Crystal & Functional & Remark & Cahill-Pohl minimum thermal conductivity at 300 K [W/(m K)] & Cahill-Pohl minimum thermal conductivity at high temperature [W/(m K)] & Longitudinal speed of sound [km/s] & Transverse speed of sound [km/s] \\
\hline
amorphous Si61La34Al5 oxynitride with 19% N & r²SCAN+rVV10 & a learned potential made the glass & 0.96 & 1.1 & 5.36 & 2.91 \\
amorphous 59.7SiO$_{2}$–29.8CaO–10.5La$_{2}$O$_{3}$ (mol%) & r²SCAN+rVV10 & a learned potential made the glass & 0.94 & 1.1 & 5.41 & 2.82 \\
amorphous 75ZrO$_{2}$–25Ta$_{2}$O$_{5}$ (mol%) & r²SCAN+rVV10 & a learned potential made the glass & 0.95 & 1.1 & 5.05 & 2.66 \\
amorphous 57.3ZrO$_{2}$–38.5SiO$_{2}$–4.2La$_{2}$O$_{3}$ (mol%) & r²SCAN+rVV10 & a learned potential made the glass & 1.0 & 1.2 & 5.60 & 2.98 \\
a-As$_{19}$Si$_{18}$Sb$_{5}$Se$_{58}$ & r²SCAN+rVV10 & a learned potential made the glass; its conductivities tend to be high & 0.26 & 0.26 & 2.19 & 1.16 \\
a-C$_{76}$H$_{13}$Si$_{11}$ (density 2.675 g/cm³) & r²SCAN+rVV10 & a learned potential made the glass & 1.9 & 3.7 & 12.1 & 6.97 \\
amorphous 81ZrO$_{2}$–19SrO (mol%) & r²SCAN+rVV10 & a learned potential made the glass & 0.96 & 1.1 & 5.51 & 2.84 \\
amorphous 76.5HfO$_{2}$–23.5Nb$_{2}$O$_{5}$ (mol%) & r²SCAN+rVV10 & a learned potential made the glass & 0.89 & 0.98 & 4.71 & 2.52 \\
a-Hf$_{0.46}$Al$_{0.26}$La$_{0.15}$Zr$_{0.13}$O$_{1.013}$N$_{0.522}$ & r²SCAN+rVV10 & a learned potential made the glass & 0.93 & 1.0 & 5.19 & 2.68 \\
a-Ge$_{36}$As$_{20}$Se$_{25}$Te$_{19}$ & r²SCAN+rVV10 & a learned potential made the glass; its conductivities tend to be high & 0.32 & 0.33 & 2.64 & 1.47 \\
amorphous 33.3Ga$_{2}$O$_{3}$–66.7ZnO (mol%) & r²SCAN+rVV10 & a learned potential made the glass & 0.98 & 1.1 & 5.20 & 2.67 \\
amorphous 31.6Ta$_{2}$O$_{5}$–34.2TiO$_{2}$–34.2WO$_{3}$ (mol%) & r²SCAN+rVV10 & a learned potential made the glass & 0.73 & 0.78 & 3.83 & 2.19 \\
a-Al$_{0.95}$La$_{0.05}$O$_{0.6}$N$_{0.6}$ & r²SCAN+rVV10 & a learned potential made the glass & 1.5 & 2.0 & 8.52 & 4.77 \\
amorphous Ge20As19Te61 & r²SCAN+rVV10 & a learned potential made the glass; its conductivities tend to be high & 0.26 & 0.27 & 2.37 & 1.28 \\
amorphous 83HfO$_{2}$–17Ta$_{2}$O$_{5}$ (mol%) & r²SCAN+rVV10 & a learned potential made the glass & 0.90 & 0.99 & 4.65 & 2.45 \\
a-Ge$_{33}$Sb$_{26}$Te$_{30}$S$_{11}$ & r²SCAN+rVV10 & a learned potential made the glass; its conductivities tend to be high & 0.32 & 0.33 & 2.70 & 1.49 \\
amorphous 85.1SiO$_{2}$–12.3ZrO$_{2}$–2.6La$_{2}$O$_{3}$ (mol%) & r²SCAN+rVV10 & a learned potential made the glass & 0.94 & 1.0 & 5.19 & 3.05 \\
a-Al$_{0.49}$Si$_{0.32}$Hf$_{0.19}$O$_{1.276}$N$_{0.319}$ & r²SCAN+rVV10 & a learned potential made the glass & 1.2 & 1.5 & 6.52 & 3.56 \\
amorphous 24.2Al$_{2}$O$_{3}$–31.1BaO–24.8ZrO$_{2}$–19.9SiO$_{2}$ (mol%) & r²SCAN+rVV10 & a learned potential made the glass & 0.87 & 0.97 & 4.99 & 2.69 \\
a-Ge$_{50}$Si$_{11}$Sn$_{9}$S$_{30}$ & r²SCAN+rVV10 & a learned potential made the glass; its conductivities tend to be high & 0.57 & 0.60 & 4.12 & 2.38 \\
a-Si$_{28}$Ga$_{10}$Se$_{62}$ & r²SCAN+rVV10 & a learned potential made the glass; its conductivities tend to be high & 0.33 & 0.34 & 2.70 & 1.52 \\
amorphous 42.7ZnO–16.7Al$_{2}$O$_{3}$–16.7In$_{2}$O$_{3}$–24ZrO$_{2}$ (mol%) & r²SCAN+rVV10 & a learned potential made the glass & 1.0 & 1.1 & 5.46 & 2.80 \\
a-Sb$_{25}$Ge$_{21}$Se$_{54}$ & r²SCAN+rVV10 & a learned potential made the glass; its conductivities tend to be high & 0.29 & 0.30 & 2.42 & 1.32 \\
amorphous 42.9Al$_{2}$O$_{3}$–57.1TiO$_{2}$ (mol%) & r²SCAN+rVV10 & a learned potential made the glass & 1.4 & 1.7 & 7.49 & 3.96 \\